Computed values

Formula	Space group	System	Method	Remark	Result
SrCuZnAs2	F222	I-4m2 order	r²SCAN	-	atomic volume 20.5 Å³/atom
C19H13N5O2	Cc	-	r²SCAN+rVV10	-	enthalpy of formation -0.05 eV per atom
tetragonal Pt₃MnSc₂Si₄	P-4m2	-	r²SCAN	-	D(E_F) with spin-orbit interaction 0.34 per eV per atom; SOC-corrected cohesive energy 5.48 eV per atom
orthorhombic ordered CdTe₀.₇₅Se₀.₂₅	Pmm2	(001) slab, terminated by half a layer of Cd, with TeSe beneath and, on the other side, terminated by half a layer of Cd, with 2 Te beneath	r²SCAN+rVV10	-	average surface energy 0.47 J/m^2; mean direction-averaged surface stress (tensile positive) 0.1 N/m
orthorhombic InCo₆Fe₅	Immm	+1.6% (001) biaxial strain, out-of-plane dimension fixed	HISS	-	electronic density of states near the Fermi level (within about 0.4 eV) 0.186 states/eV per atom; spin polarization around the Fermi energy 16.84 %; maximum atom-resolved spin moment 3.355 μ_B
A15 Mo₃Ge	Pm-3n	-	r²SCAN	-	intermediate-to-maximum principal plasma frequency ratio 1; flat-surface absorptance averaged over the solar spectrum 38 %; daylight transmittance at a film thickness of 200 nm 0.00 %; Q_LSP (−ε′/ε″) at 555 nm 0.00; optical reflectance for 555 nm light 58 %; polarised reflectance contrast ΔR at 555 nm 0 points
orthorhombic Sc₂GeP	Cmcm	-	r²SCAN	-	average QTAIM atomic volume of Sc 11.2 Å³; average QTAIM atomic volume of Ge 25.4 Å³; average QTAIM atomic volume of P 28.3 Å³
Li2Pd(IO3)6	P3	-	r²SCAN	-	nearest-neighbour bond length d(I–O) 1.79 angstrom; nearest-neighbour bond length d(Pd–O) 1.99 angstrom; nearest-neighbour bond length d(Li–O) 2.11 angstrom
spinel nickel germanate	-	uniaxial ε_[110] = +3%, ε_⊥ = 0	r²SCAN	-	magnetic moment per atom 0.57 μB/atom
monoclinic VGaBr₄	C2/m	-	r²SCAN+U+rVV10	-	hole effective mass along the a axis 0.44 m_e; m_h* along b 3.4 m_e
monoclinic NbSBr₃	C2/c	-	r²SCAN+rVV10	-	distance to the convex hull 21 meV per atom; E_coh 3.88 eV per atom; mass density 4.39 g/cm^3
Mo (100) on a t-ZrO₂ (001) substrate, fit 2	-	-	r²SCAN+rVV10 with HSE06 band edges	this method failed a lab check: a barrier's change between two metals on one substrate	barrier height Φ_Bn 1.24 eV; barrier height Φ_Bp 4.45 eV
tetragonal AuCuMn	I4mm	-	r²SCAN	-	Mn-site μ_spin magnitude (incl. SOC) 3.98 μ_B; total m_s (with SOC) 4.08 μB per formula unit
NaH2AsO4·H2O	P212121	-	HSE06	-	calculated smallest direct gap 6.17 eV
Sr (111) on N-terminated Ti₃AlN (111) (antiperovskite structure)	-	-	r²SCAN+rVV10	-	work of separation (WoS) 1.84 J/m^2; work of adhesion (capped at twice the metal surface energy) 0.86 J/m^2; Young's contact angle 0 deg; interfacial spacing d 1.90 angstrom
Ca2Mg3Zn	R-3m	-	r²SCAN	-	atomic volume 25.9 Å³/atom